First-principles data

When Al on Si's site next to N on O's site in HfSiO4 [I41/amd] is calculated with r²SCAN (remark: the host may rearrange around Al_Si–N_O(+2)), the metastable E(2+/+) - E$_{VBM}$ is 1.96 eV. We ran HSE06 on the vacancy-strontium pair ($\mathrm{V_{O}}$–$\mathrm{Sr_{Zr}}$) in monoclinic ZrO$_2$ (remark: the host may rearrange around Sr_Zr–v_O(+2)) and found that its metastable E(2+/+) - E$_{VBM}$ is 1.24 eV and its metastable E$_{CBM}$ - E(2+/+) is 3.97 eV.